formula  symmetry  system  theory  lowest zone-center optical phonon frequency (negative if imaginary) [cm⁻¹]
TaVC2  P-3m1  -  MACE-MPA-0 (machine-learned potential)  116.2
fluorite-type CoSi2  Fm-3m  +2% uniaxial strain along [110], other dimensions held  PET-MAD-S 1.6 (machine-learned potential)  280.9
Al3PAs2  I-4m2  -  DFT (LDA)  89.73
AuCd  P63/mmc  -  DFT (PBEsol)  83.61